Calculated properties

CoTaGe₂Si₂ in R3m
functional: PW91
cell volume V (hexagonal axes, Z = 3): 288.9 Å³

Mg2YPd3 in P4/mmm
functional: HSE12s
unit-cell volume: 107.2 Å³
number of formula units Z: 1

ordered MoS₀.₇₅Se₀.₅Te₀.₇₅ in P3m1
functional: PBE+D3(BJ)
volume of the unit cell: 241.5 Å³
number of atoms in the cell: 12

MoNb₂ in P3̄m1
functional: PET-OMAD-S (machine-learned potential)
volume of the conventional unit cell: 50.13 Å³
number of formula units Z: 1
volume per atom: 16.71 Å³

PdPO₄·H₂O in C2/c
functional: r2SCAN
cell volume V: 361.8 Å³
number of formula units Z: 4

LiTi2N3 in Immm
functional: r2SCAN
unit cell volume: 111.5 Å³
number of atoms in the cell: 12

HfSnCa₂O₆ in P4mm
functional: PBE
conventional cell volume: 138.7 Å³
number of formula units Z: 1

CdS in R3m
functional: HSE06
conventional cell volume (hexagonal axes): 764.9 Å³
number of formula units Z: 15